Computed values

At the DFT (PBEsol) level, Ta₂RuCo₃ [R3̄m, No. 166] shows a volume of the unit cell (hexagonal axes, Z = 3) of 232.9 Å³.
At the DFT (r2SCAN) level, NbNi3 [P63/mmc] shows a volume of the unit cell (Z = 2) of 96.24 Å³.